First-principles data

Ba2BiTaO6 [R-3], holes by HSE06 + SOC => peak thermoelectric power factor per relaxation time at 300 K 10 ×10¹⁰ W/(m K² s), peak thermoelectric power factor per relaxation time at 600 K 29 ×10¹⁰ W/(m K² s), peak thermoelectric power factor per relaxation time at 900 K 53 ×10¹⁰ W/(m K² s)
Cu2HfSeS2 [C2/m], holes by r2SCAN + SOC (remark: The undoped crystal's own electrons and holes change the coefficient by 10 μV/K or more up to 10¹⁹ per cm³ at 900 K, and the second set's often at heavier doping and lower temperature too. Those values hang on the gap, and on giving electrons and holes the same relaxation time. r2SCAN usually makes a gap too narrow) => max. power factor/τ (Seebeck magnitude ≥ 100 μV/K, T = 300 K) 8.9 ×10¹⁰ W/(m K² s)
CaZn2F6 [C2/m], conduction electrons by r2SCAN + SOC => peak thermoelectric power factor per relaxation time at 300 K 3.1 ×10¹⁰ W/(m K² s), peak thermoelectric power factor per relaxation time at 600 K 8.7 ×10¹⁰ W/(m K² s), peak thermoelectric power factor per relaxation time at 900 K 16 ×10¹⁰ W/(m K² s)
BaNb2O3(AsO4)2 [R-3m], holes by r2SCAN + SOC => peak thermoelectric power factor per relaxation time at 300 K 16 ×10¹⁰ W/(m K² s), peak thermoelectric power factor per relaxation time at 600 K 16 ×10¹⁰ W/(m K² s), peak thermoelectric power factor per relaxation time at 900 K 18 ×10¹⁰ W/(m K² s)
CaCuSF [P4/nmm], conduction electrons by r2SCAN + SOC => peak thermoelectric power factor per relaxation time at 300 K 2.5 ×10¹⁰ W/(m K² s), peak thermoelectric power factor per relaxation time at 600 K 6.8 ×10¹⁰ W/(m K² s), peak thermoelectric power factor per relaxation time at 900 K 12 ×10¹⁰ W/(m K² s)
Ag2CdSiTeS3 [Cm], conduction electrons by HSE06 + SOC => peak thermoelectric power factor per relaxation time at 300 K 1.8 ×10¹⁰ W/(m K² s), peak thermoelectric power factor per relaxation time at 600 K 4.9 ×10¹⁰ W/(m K² s), peak thermoelectric power factor per relaxation time at 900 K 8.9 ×10¹⁰ W/(m K² s)
Hg3CdTe4 [Pmn21], electrons by r2SCAN + SOC (remark: The undoped crystal's own electrons and holes change the coefficient by 10 μV/K or more up to 10¹⁸ per cm³ at 300 K, up to 10¹⁸ at 600 K and up to 10¹⁹ at 900 K, and the second set's often at heavier doping and lower temperature too. Those values hang on the gap, and on giving electrons and holes the same relaxation time. r2SCAN can close a real gap) => peak thermoelectric power factor per relaxation time at 300 K 0.61 ×10¹⁰ W/(m K² s), peak thermoelectric power factor per relaxation time at 600 K 1.9 ×10¹⁰ W/(m K² s), peak thermoelectric power factor per relaxation time at 900 K 4.0 ×10¹⁰ W/(m K² s)
Ta2NiSe7 [C2/m], electrons by r2SCAN + SOC (remark: The undoped crystal's own electrons and holes change the coefficient by 10 μV/K or more up to 10²⁰ per cm³ at 300 K, up to 10²⁰ at 600 K and up to 10²¹ at 900 K, and the second set's often at heavier doping and lower temperature too. Those values, of which some even have their sign reversed, hang on the overlap, and on giving electrons and holes the same relaxation time. r2SCAN can close a real gap. HSE06 gives these bands no gap) => peak thermoelectric power factor per relaxation time at 300 K 2.5 ×10¹⁰ W/(m K² s), peak thermoelectric power factor per relaxation time at 600 K 3.2 ×10¹⁰ W/(m K² s), peak thermoelectric power factor per relaxation time at 900 K 2.7 ×10¹⁰ W/(m K² s)
chalcopyrite cadmium tin diarsenide, holes by HSE06 + SOC => max. power factor/τ (Seebeck magnitude ≥ 100 μV/K, T = 300 K) 5.1 ×10¹⁰ W/(m K² s), max. power factor/τ (Seebeck magnitude ≥ 100 μV/K, T = 600 K) 24 ×10¹⁰ W/(m K² s)
SrNb2O3(PO4)2 [R-3m], holes by HSE06 + SOC => peak thermoelectric power factor per relaxation time at 300 K 25 ×10¹⁰ W/(m K² s), peak thermoelectric power factor per relaxation time at 600 K 25 ×10¹⁰ W/(m K² s), peak thermoelectric power factor per relaxation time at 900 K 26 ×10¹⁰ W/(m K² s)
cadmium thiogallate (CdGa2S4), holes by r2SCAN + SOC => peak thermoelectric power factor per relaxation time at 300 K 26 ×10¹⁰ W/(m K² s), peak thermoelectric power factor per relaxation time at 600 K 48 ×10¹⁰ W/(m K² s), peak thermoelectric power factor per relaxation time at 900 K 57 ×10¹⁰ W/(m K² s)
Nb2Rh2InSb [I-42d], holes by r2SCAN + SOC (remark: The undoped crystal's own electrons and holes change the coefficient by 10 μV/K or more up to 10¹⁸ per cm³ at 600 K and up to 10¹⁹ at 900 K, and the second set's often at heavier doping and lower temperature too. Those values hang on the gap, and on giving electrons and holes the same relaxation time. HSE06 gives these bands a gap of 0.82 eV) => peak thermoelectric power factor per relaxation time at 300 K 5.8 ×10¹⁰ W/(m K² s), peak thermoelectric power factor per relaxation time at 600 K 18 ×10¹⁰ W/(m K² s), peak thermoelectric power factor per relaxation time at 900 K 30 ×10¹⁰ W/(m K² s)
CrW3O12 [P1], conduction electrons by r2SCAN + SOC => peak thermoelectric power factor per relaxation time at 300 K 14 ×10¹⁰ W/(m K² s), peak thermoelectric power factor per relaxation time at 600 K 17 ×10¹⁰ W/(m K² s), peak thermoelectric power factor per relaxation time at 900 K 16 ×10¹⁰ W/(m K² s)
scandium dioxide (ScO2) [C2/m], conduction electrons by HSE06 + SOC => peak thermoelectric power factor per relaxation time at 300 K 19 ×10¹⁰ W/(m K² s), peak thermoelectric power factor per relaxation time at 600 K 39 ×10¹⁰ W/(m K² s), peak thermoelectric power factor per relaxation time at 900 K 55 ×10¹⁰ W/(m K² s)
ordered Ba0.5Sr0.5TiO3 [P4/mmm], conduction electrons by HSE06 + SOC => peak thermoelectric power factor per relaxation time at 300 K 23 ×10¹⁰ W/(m K² s), peak thermoelectric power factor per relaxation time at 600 K 64 ×10¹⁰ W/(m K² s), peak thermoelectric power factor per relaxation time at 900 K 100 ×10¹⁰ W/(m K² s)
paracelsian (barium aluminum silicate), holes by r2SCAN + SOC (remark: The holes are so heavy that they may hop rather than move in bands, which the calculation assumes) => peak thermoelectric power factor per relaxation time at 300 K 2.3 ×10¹⁰ W/(m K² s), peak thermoelectric power factor per relaxation time at 600 K 3.3 ×10¹⁰ W/(m K² s), peak thermoelectric power factor per relaxation time at 900 K 3.6 ×10¹⁰ W/(m K² s)
germanium monotelluride (GeTe) [Pnma], conduction electrons by HSE06 + SOC => peak thermoelectric power factor per relaxation time at 300 K 10 ×10¹⁰ W/(m K² s), peak thermoelectric power factor per relaxation time at 600 K 30 ×10¹⁰ W/(m K² s), peak thermoelectric power factor per relaxation time at 900 K 57 ×10¹⁰ W/(m K² s)
SrGe2O5 [P-1], conduction electrons by HSE06 + SOC => peak thermoelectric power factor per relaxation time at 300 K 2.4 ×10¹⁰ W/(m K² s), peak thermoelectric power factor per relaxation time at 600 K 6.7 ×10¹⁰ W/(m K² s), peak thermoelectric power factor per relaxation time at 900 K 12 ×10¹⁰ W/(m K² s)
barium hexatitanate (BaTi6O13) [P-1], holes by r2SCAN + SOC => peak thermoelectric power factor per relaxation time at 300 K 5.2 ×10¹⁰ W/(m K² s), peak thermoelectric power factor per relaxation time at 600 K 8.5 ×10¹⁰ W/(m K² s), peak thermoelectric power factor per relaxation time at 900 K 9.4 ×10¹⁰ W/(m K² s)
ordered Hf0.5Zr0.5O2 [I41md], conduction electrons by HSE06 + SOC => peak thermoelectric power factor per relaxation time at 300 K 45 ×10¹⁰ W/(m K² s), peak thermoelectric power factor per relaxation time at 600 K 91 ×10¹⁰ W/(m K² s), peak thermoelectric power factor per relaxation time at 900 K 110 ×10¹⁰ W/(m K² s)
CuSi2P3 [Cc], electrons by r2SCAN + SOC (remark: The undoped crystal's own electrons and holes change the coefficient by 10 μV/K or more up to 10¹⁸ per cm³ at 600 K and up to 10¹⁹ at 900 K, and the second set's often at heavier doping and lower temperature too. Those values hang on the gap, and on giving electrons and holes the same relaxation time. r2SCAN usually makes a gap too narrow. HSE06 gives these bands a gap of 0.98 eV) => peak thermoelectric power factor per relaxation time at 300 K 14 ×10¹⁰ W/(m K² s), peak thermoelectric power factor per relaxation time at 600 K 38 ×10¹⁰ W/(m K² s), peak thermoelectric power factor per relaxation time at 900 K 65 ×10¹⁰ W/(m K² s)
cadmium hexafluorozirconate (CdZrF6) [Fm-3m], conduction electrons by r2SCAN + SOC => peak thermoelectric power factor per relaxation time at 300 K 3.4 ×10¹⁰ W/(m K² s), peak thermoelectric power factor per relaxation time at 600 K 9.3 ×10¹⁰ W/(m K² s), peak thermoelectric power factor per relaxation time at 900 K 16 ×10¹⁰ W/(m K² s)
BaSr2Sb2 [P-3m1], holes by r2SCAN + SOC (remark: The undoped crystal's own electrons and holes change the coefficient by 10 μV/K or more up to 10¹⁸ per cm³ at 900 K, and the second set's often at heavier doping and lower temperature too. Those values hang on the gap, and on giving electrons and holes the same relaxation time. r2SCAN usually makes a gap too narrow. HSE06 gives these bands a gap of 1.58 eV) => max. power factor/τ (Seebeck magnitude ≥ 100 μV/K, T = 300 K) 7.8 ×10¹⁰ W/(m K² s)
ordered CdSiAs0.5P1.5 [C2], conduction electrons by HSE06 + SOC => max. power factor/τ (Seebeck magnitude ≥ 100 μV/K, T = 300 K) 2.6 ×10¹⁰ W/(m K² s), max. power factor/τ (Seebeck magnitude ≥ 100 μV/K, T = 600 K) 21 ×10¹⁰ W/(m K² s), max. power factor/τ (Seebeck magnitude ≥ 100 μV/K, T = 900 K) 50 ×10¹⁰ W/(m K² s)